Formula & Symmetry & Method & L* & CIELAB a* & b* & Colour coordinate C* (CIELAB) \\
\hline
Co$_{3}$NiSi$_{8}$ (cobalt nickel silicide) & No. 221 & DFT (r2SCAN) & 61 & -2 & -12 & 12 \\
ScPtCu2 & I4/mmm & DFT (r2SCAN) & 75 & -1 & -4 & 4 \\
Sc$_{5}$TiP$_{6}$ (scandium titanium phosphide) & No. 12 & DFT (r2SCAN) & 71 & -1 & 1 & 2 \\
TaNi$_{4}$Zn$_{5}$ intermetallic & No. 123 & DFT (r2SCAN) & 79 & 0.00 & 15 & 15 \\
Mg$_{4}$Pd$_{3}$Ag intermetallic & No. 166 & DFT (r2SCAN) & 86 & 7 & 17 & 18 \\
PdSnSe$_{4}$ (palladium tin selenide) & No. 10 & r2SCAN+rVV10 & 77 & 0.00 & 6 & 6 \\
Ba$_{2}$Pd$_{2}$Bi intermetallic & No. 15 & r2SCAN+rVV10 & 70 & 1 & 1 & 2 \\
CaAgAu$_{4}$ intermetallic & No. 216 & DFT (r2SCAN) & 79 & 6 & -4 & 7 \\
Ir$_{2}$FeGa intermetallic & No. 139 & DFT (r2SCAN) & 78 & 1 & -2 & 2 \\
Ti$_{4}$ZnGa$_{3}$ intermetallic & No. 69 & DFT (r2SCAN) & 75 & 0.00 & 1 & 1 \\
S$_{4}$SbY$_{6}$ & No. 63 & DFT (r2SCAN) & 73 & -1 & 19 & 19 \\
Ca$_{2}$CoRu$_{3}$Si$_{4}$ (calcium cobalt ruthenium silicide) & No. 115 & DFT (r2SCAN) & 74 & -2 & 5 & 6 \\